Q: What does r2SCAN+U give for RbPuSnBr6 (space group P312)?
A: The nearest neighbours (Pu–Br) is 2.89 Å, the nearest neighbours (Sn–Br) is 2.98 Å and the nearest neighbours (Rb–Br) is 3.46 Å.

Q: What does DFT-r2SCAN give for Pd₇Bi₂SbAs₂ (space group I4/mmm, #139)?
A: The nearest neighbours (Pd–As) is 2.42 Å, the nearest neighbours (Pd–Bi) is 2.79 Å and the nearest neighbours (Pd–Sb) is 2.81 Å.

Q: What does r2SCAN+U give for K₄U₃MoO₁₂ (potassium uranium molybdenum oxide) (space group I4/mmm, #139)?
A: The nearest neighbours (U–O) is 2.05 Å, the nearest neighbours (Mo–O) is 2.17 Å and the nearest neighbours (K–O) is 2.99 Å.

Q: What does r2SCAN+rVV10 give for Y₃SbSe₂ (space group Immm, #71)?
A: The nearest neighbours (Y–Se) is 2.90 Å and the nearest neighbours (Y–Sb) is 2.96 Å.

Q: What does DFT-r2SCAN give for MgZrN2 (space group I41/amd)?
A: The nearest neighbours (Zr–N) is 2.21 Å and the nearest neighbours (Mg–N) is 2.23 Å.

Q: What does DFT-r2SCAN give for intermetallic SrAu (space group P2₁/m, #11)?
A: The nearest neighbours (Au–Au) is 2.96 Å and the nearest neighbours (Sr–Au) is 3.26 Å.

Task: estimate the DFT-r2SCAN result for intermetallic MgAg₆In (space group P4/mmm, #123).
Answer: nearest neighbours (Ag–Ag) 2.89 Å, nearest neighbours (Mg–Ag) 2.92 Å and nearest neighbours (Ag–In) 2.93 Å

Q: What does DFT-r2SCAN give for FeS₂ (iron sulfide) (space group C2/m, #12)?
A: The nearest neighbours (S–S) is 2.18 Å and the nearest neighbours (Fe–S) is 2.19 Å.